Q: What does GLLB-SC give for YGaN$_{2}$ in #156 (biaxially strained by -3% in the (0001) plane, cell otherwise fixed)?
A: The mean electron mass is 0.21 m_e.

Q: What does WC give for hcp Zn in P63/mmc?
A: The resistivity times mean free path, ρλ (in the basal plane) is 10.28 10⁻¹⁶ Ω m² and the resistivity times mean free path, ρλ (along c) is 7.583 10⁻¹⁶ Ω m².